When a neutral Cd vacancy (site 3 of 3) in Cd3HgZnS5 in P1 (30-atom cell, from the pure elements) is calculated with GGA-PBEsol, the ΔE<sub>f</sub> is 3.79 eV.

We ran r²SCAN+rVV10 on a neutral antimony vacancy defect in Ca<sub>5</sub>Ag<sub>2</sub>Sb in No. 140 (under antimony-rich conditions) and found that its ΔE<sub>f</sub> is 3.40 eV.

We ran r²SCAN on a neutral sulfur vacancy defect in Zn<sub>4</sub>SeS<sub>3</sub> in No. 215 (under sulfur-rich conditions) and found that its ΔE<sub>f</sub> is 4.08 eV.

When a neutral native scandium interstitial in Sc<sub>5</sub>In<sub>2</sub>Al in No. 139 (32 atoms per supercell, pure elements as reference) is calculated with HSE (remark: doubtful: it includes the strain energy of another functional's geometry), the ΔE<sub>f</sub> is 1.88 eV.

We ran HSE on a neutral H interstitial in B-Ta2O5 in C2/c (28-atom cell, Ta-rich) (remark: doubtful: it includes the strain energy of another functional's geometry) and found that its ΔE<sub>f</sub> is 1.08 eV.

When a neutral germanium vacancy defect in La<sub>2</sub>GeS<sub>5</sub> in No. 55 (32 atoms per supercell, pure elements as reference) is calculated with HSE (remark: doubtful: it includes the strain energy of another functional's geometry), the ΔE<sub>f</sub> is 2.30 eV.

We ran r²SCAN on a neutral hydrogen interstitial in Hf<sub>2</sub>NiSi<sub>2</sub> in No. 12 (30 atoms per supercell, pure elements as reference) and found that its ΔE<sub>f</sub> is -0.32 eV.

When a neutral Al vacancy in La3AlTiS7 in P63 (Al-rich) is calculated with r²SCAN, the ΔE<sub>f</sub> is 2.97 eV.

We ran HSE on a neutral carbon interstitial in Ba<sub>3</sub>Pt<sub>7</sub>Sn<sub>2</sub> in No. 12 (36 atoms per supercell, pure elements as reference) (remark: doubtful: it includes the strain energy of another functional's geometry) and found that its ΔE<sub>f</sub> is 1.77 eV.

When a neutral Mg vacancy (site 2 of 2) in Mg3Hf2TaN6 in C2/m (36-atom cell, from the pure elements) is calculated with r²SCAN, the ΔE<sub>f</sub> is 1.96 eV.

When a neutral copper vacancy defect in SrCu<sub>2</sub>O<sub>2</sub> in No. 141 (under copper-rich conditions) is calculated with r²SCAN, the ΔE<sub>f</sub> is 0.96 eV.

When a neutral cadmium vacancy defect in CdAlBiTe in No. 160 (under cadmium-rich conditions) is calculated with r²SCAN+rVV10, the ΔE<sub>f</sub> is 1.67 eV.

When a neutral gallium vacancy defect in Ca<sub>6</sub>GaN<sub>5</sub> in No. 193 (under gallium-rich conditions) is calculated with r²SCAN, the ΔE<sub>f</sub> is 4.39 eV.

We ran rVV10 on a neutral hydrogen interstitial in Ge<sub>2</sub>Sb<sub>4</sub>STe<sub>7</sub> in No. 8 (42 atoms per supercell, pure elements as reference) and found that its ΔE<sub>f</sub> is 0.66 eV.

We ran r²SCAN on a neutral calcium vacancy defect in CaMg<sub>2</sub>Ni<sub>9</sub> in No. 166 (under calcium-rich conditions) and found that its ΔE<sub>f</sub> is 3.24 eV.

We ran PET-OMAD-S (machine-learned potential) on a neutral C vacancy (next to 6 Hf) in Hf3VC4 in Pm-3m (32-atom cell, from the pure elements) and found that its ΔE<sub>f</sub> is 1.86 eV.

When a neutral magnesium vacancy defect in MgCdS<sub>2</sub> in No. 160 (under magnesium-rich conditions) is calculated with r²SCAN, the ΔE<sub>f</sub> is 6.27 eV.

We ran GGA-PBEsol on a neutral hafnium vacancy defect (next to 8 Cu) in Hf<sub>3</sub>RuCu<sub>2</sub> in No. 123 (24 atoms per supercell, pure elements as reference) and found that its ΔE<sub>f</sub> is 2.35 eV.

When a neutral niobium vacancy defect in Nb<sub>3</sub>Al<sub>2</sub>N in No. 213 (under niobium-rich conditions) is calculated with r²SCAN, the ΔE<sub>f</sub> is 2.95 eV.

We ran r²SCAN+rVV10 on a neutral Te vacancy in Cr3Te4 in C2/m (site 4i at 0.12 0 0.45, Te-rich) and found that its ΔE<sub>f</sub> is 2.25 eV.

We ran r²SCAN+SOC on a neutral aluminum vacancy defect (9-fold site) in BaAuAl<sub>6</sub> in No. 123 (32 atoms per supercell, pure elements as reference) and found that its ΔE<sub>f</sub> is 1.58 eV.

When a neutral strontium vacancy defect (site 2 of 2) in Sr<sub>4</sub>MoVO<sub>8</sub> in No. 65 (28 atoms per supercell, pure elements as reference) is calculated with optPBE-vdW (remark: doubtful: it includes the strain energy of another functional's geometry), the ΔE<sub>f</sub> is 3.85 eV.

We ran r²SCAN on a neutral selenium vacancy defect in La<sub>4</sub>O<sub>4</sub>Se<sub>2</sub>S in No. 38 (under selenium-rich conditions) and found that its ΔE<sub>f</sub> is 0.71 eV.

When a neutral sulfur vacancy defect in ZrS<sub>3</sub> in No. 63 (Wyckoff site 8g, x = 0.2, y = 0.91, z = 0.25, sulfur-rich environment) is calculated with r²SCAN+rVV10, the ΔE<sub>f</sub> is 0.61 eV.